Calculated properties

C5H9NOS in P2_1/c was studied in r²SCAN+rVV10 shifted to the HSE06 gap, where its refractive index at long wavelengths equals 1.66, its electronic permittivity equals 2.77, its refractive index at 589 nm equals 1.69, its birefringence at long wavelengths equals 0.207, its birefringence at 589 nm equals 0.233 and its Abbe number equals 34.

Cu2ZrSeS2 in C2/m was studied in DFT-r2SCAN, where its elastic constant (C46) equals 1.5 GPa.

CoAsO4 in C2/m was studied in GW (G0W0@r²SCAN), where its calculated band gap equals 3.11 eV.

Within DFT-r2SCAN, La2NiScSe5 in Cmc2_1 is found to have a mean Bader charge (La) of 1.83 e, a mean Bader charge (Ni) of 0.31 e, a mean Bader charge (Sc) of 1.75 e and a mean Bader charge (Se) of -1.14 e.